Computed values

formula & space group & method & result \\
\hline
orthorhombic AlCuSeS & I2$_1$2$_1$2$_1$ & r2SCAN meta-GGA & unit cell volume (Z = 4) 318.7 Å³ \\
monoclinic Mn$_2$Cr$_6$V & C2/m & r2SCAN meta-GGA & unit cell volume (Z = 2) 236.9 Å³ \\